formula; symmetry; method; result
CrHfVO6; No. 102; r2SCAN+U; "n(O 2p) per atom summed over filled states 4.9; barycentre of the filled part of the O 2p band referenced to the valence band edge Ev -3.44 eV"
HfNbBi; No. 12; r2SCAN; "n(Hf 5d) per atom summed over filled states 2.9; centre of gravity of the occupied Hf 5d states with respect to the Fermi energy -1.68 eV; n(Nb 4d) per atom summed over filled states 4.4; centre of gravity of the occupied Nb 4d states with respect to the Fermi energy -1.62 eV; n(Bi 6s) per atom summed over filled states 1.7; centre of gravity of the occupied Bi 6s states with respect to the Fermi energy -11.20 eV"
CoNi6Zn3; P21/m; r2SCAN; "n(Co 3d) per atom summed over filled states 7.7; centre of gravity of the occupied Co 3d states with respect to the Fermi energy -2.76 eV; n(Ni 3d) per atom summed over filled states 8.9; centre of gravity of the occupied Ni 3d states with respect to the Fermi energy -1.91 eV; n(Zn 3d) per atom summed over filled states 10; centre of gravity of the occupied Zn 3d states with respect to the Fermi energy -7.41 eV"
TaZnGa; No. 38; r2SCAN; "n(Ta 5d) per atom summed over filled states 4.3; centre of gravity of the occupied Ta 5d states with respect to the Fermi energy -2.09 eV; n(Zn 3d) per atom summed over filled states 9.9; centre of gravity of the occupied Zn 3d states with respect to the Fermi energy -7.94 eV; n(Ga 4s) per atom summed over filled states 1.1; centre of gravity of the occupied Ga 4s states with respect to the Fermi energy -7.95 eV"
Ni8SiB2; No. 12; r2SCAN; "n(Ni 3d) per atom summed over filled states 8.8; centre of gravity of the occupied Ni 3d states with respect to the Fermi energy -2.12 eV; n(Si 3p) per atom summed over filled states 3.1; centre of gravity of the occupied Si 3p states with respect to the Fermi energy -4.78 eV; n(B 2p) per atom summed over filled states 2.8; centre of gravity of the occupied B 2p states with respect to the Fermi energy -4.72 eV"
La2Ni2Ag3; C2/m; r2SCAN; "n(La 5d) per atom summed over filled states 2.4; centre of gravity of the occupied La 5d states with respect to the Fermi energy -2.31 eV; n(La 4f) per atom summed over filled states 0.2; centre of gravity of the occupied La 4f states with respect to the Fermi energy -1.83 eV; n(Ni 3d) per atom summed over filled states 8.9; centre of gravity of the occupied Ni 3d states with respect to the Fermi energy -1.75 eV"
YAgF4; No. 109; r2SCAN; "n(Ag 4d) per atom summed over filled states 9.9; barycentre of the filled part of the Ag 4d band referenced to the valence band edge Ev -1.00 eV; n(Y 4d) per atom summed over filled states 0.9; barycentre of the filled part of the Y 4d band referenced to the valence band edge Ev -5.03 eV; n(F 2p) per atom summed over filled states 5.6; barycentre of the filled part of the F 2p band referenced to the valence band edge Ev -4.34 eV"
BaAgCuCl5; No. 15; r2SCAN+U+rVV10; "n(Ag 4d) per atom summed over filled states 9.7; centre of gravity of the occupied Ag 4d states with respect to the Fermi energy -2.81 eV; n(Ba 5p) per atom summed over filled states 6.0; centre of gravity of the occupied Ba 5p states with respect to the Fermi energy -12.26 eV; n(Cu 3d) per atom summed over filled states 9.5; centre of gravity of the occupied Cu 3d states with respect to the Fermi energy -3.11 eV"